First-principles data

monoclinic BaBiO3(111)/rock-salt MgO(100) stack by r²SCAN+rVV10 with HSE06 band edges -> valence-band offset (BaBiO3 minus MgO) 1.14 eV, conduction-band offset (BaBiO3 minus MgO) -4.97 eV
cubic Rb2S(111)/cuprite Cu2O(111) stack by r²SCAN+rVV10 with HSE06 band edges -> valence-band offset (Rb2S minus Cu2O) 0.454 eV, conduction-band offset (Rb2S minus Cu2O) 1.46 eV
F-43m AlSb(110) on Fm-3m GeTe(100) by r²SCAN+rVV10 with HSE06 band edges -> valence-band offset (AlSb minus GeTe) -0.410 eV, conduction-band offset (AlSb minus GeTe) 0.863 eV
trigonal BaZnO2(10-10)/tetragonal Bi2O2Se(101) stack by r²SCAN+rVV10 with HSE06 band edges -> valence-band offset (BaZnO2 minus Bi2O2Se) -0.75 eV
cubic RbBr(110)/trigonal SiO2(01-11) stack by r²SCAN+rVV10 with HSE06 band edges -> valence-band offset (RbBr minus SiO2) 0.910 eV, conduction-band offset (RbBr minus SiO2) -1.59 eV
F-43m GaP(110) on C2/m Sc2Si2O7(110), fit 2 by r²SCAN+rVV10 with HSE06 band edges -> valence-band offset (GaP minus Sc2Si2O7) 3.50 eV, conduction-band offset (GaP minus Sc2Si2O7) -0.672 eV
trigonal MgI2(0001)/tetragonal SnO2(101) stack by r²SCAN+rVV10 with HSE06 band edges -> valence-band offset (MgI2 minus SnO2) 1.35 eV, conduction-band offset (MgI2 minus SnO2) 2.64 eV
orthorhombic AlO2H(100)/cubic InP(100) stack, lattice match 2 by r²SCAN+rVV10 with HSE06 band edges -> valence-band offset (AlO2H minus InP) -3.42 eV, conduction-band offset (AlO2H minus InP) 3.05 eV
cubic CaO(100)/scheelite-type HfGeO4(001) stack by r²SCAN+rVV10 with HSE06 band edges -> valence-band offset (CaO minus HfGeO4) 1.15 eV, conduction-band offset (CaO minus HfGeO4) 0.224 eV
F-43m ErAuSn(110) on P-4m2 Ga2AsP(100) [zincblende (110)], fit 2 by r²SCAN+rVV10 with HSE06 band edges (remark: 4f levels left out) -> valence-band offset (ErAuSn minus Ga2AsP) 0.898 eV, conduction-band offset (ErAuSn minus Ga2AsP) -0.835 eV
orthorhombic SiSe2(010)/tetragonal CdSnAs2(100) stack by r²SCAN+rVV10 with HSE06 band edges -> valence-band offset (SiSe2 minus CdSnAs2) -1.50 eV, conduction-band offset (SiSe2 minus CdSnAs2) 0.96 eV
zircon-type ZrSiO4(100)/cubic Tl2PtCl6(111) stack by r²SCAN+rVV10 with HSE06 band edges -> valence-band offset (ZrSiO4 minus Tl2PtCl6) -1.22 eV, conduction-band offset (ZrSiO4 minus Tl2PtCl6) 2.71 eV
orthorhombic AlInN2(100) [wurtzite (11-20)]/cubic GaAs(110) stack by r²SCAN+rVV10 with HSE06 band edges -> valence-band offset (AlInN2 minus GaAs) -1.17 eV, conduction-band offset (AlInN2 minus GaAs) 0.04 eV
cubic Li2AgSb(110)/orthorhombic GeSe(100) stack by r²SCAN+rVV10 with HSE06 band edges -> valence-band offset (Li2AgSb minus GeSe) 1.28 eV, conduction-band offset (Li2AgSb minus GeSe) 0.61 eV
trigonal MgBe2N2(10-11)/rock-salt MgO(100) stack by r²SCAN+rVV10 with HSE06 band edges -> valence-band offset (MgBe2N2 minus MgO) 2.67 eV, conduction-band offset (MgBe2N2 minus MgO) 1.41 eV
Pnma LaGaO3(100) on F-43m ZnSe(110) by r²SCAN+rVV10 with HSE06 band edges -> valence-band offset (LaGaO3 minus ZnSe) -2.82 eV, conduction-band offset (LaGaO3 minus ZnSe) 0.340 eV
orthorhombic SrBi2Ta2O9(100)/hexagonal CuAlO2(10-10) stack by r²SCAN+rVV10 with HSE06 band edges -> valence-band offset (SrBi2Ta2O9 minus CuAlO2) -1.88 eV, conduction-band offset (SrBi2Ta2O9 minus CuAlO2) -1.64 eV
P31c Si3N4(10-10) on P-4m2 AlGaAs2(112) [zincblende (110)] by r²SCAN+rVV10 with HSE06 band edges -> valence-band offset (Si3N4 minus AlGaAs2) -2.30 eV, conduction-band offset (Si3N4 minus AlGaAs2) 2.09 eV
orthorhombic Rb2S5(001)/cubic Si(110) stack by r²SCAN+rVV10 with HSE06 band edges -> valence-band offset (Rb2S5 minus Si) -1.17 eV, conduction-band offset (Rb2S5 minus Si) 0.469 eV
xenotime TbPO4(100)/zircon-type HfSiO4(100) stack by r²SCAN+rVV10 with HSE06 band edges (remark: 4f levels left out) -> valence-band offset (TbPO4 minus HfSiO4) -0.23 eV, conduction-band offset (TbPO4 minus HfSiO4) 0.39 eV
R-3m GaGeTe(0001) on P21/m Zn3Mo2O9(001) by r²SCAN+rVV10 with HSE06 band edges -> valence-band offset (GaGeTe minus Zn3Mo2O9) 2.40 eV, conduction-band offset (GaGeTe minus Zn3Mo2O9) -1.20 eV
P3121 Te(10-10) on P21/c ZrO2(110) by r²SCAN+rVV10 with HSE06 band edges -> valence-band offset (Te minus ZrO2) 2.38 eV, conduction-band offset (Te minus ZrO2) -2.41 eV
I41/a CaMoO4(001) on P-3m1 Ge2Sb2Te5(0001) by r²SCAN+rVV10 with HSE06 band edges -> valence-band offset (CaMoO4 minus Ge2Sb2Te5) -3.56 eV, conduction-band offset (CaMoO4 minus Ge2Sb2Te5) 0.93 eV
F-43m GaP(111)B on F-43m AlAs(111)A, fit 3 by r²SCAN+rVV10 with HSE06 band edges (remark: not checked against measurements) -> valence-band offset (GaP minus AlAs) 0.05 eV, conduction-band offset (GaP minus AlAs) 0.28 eV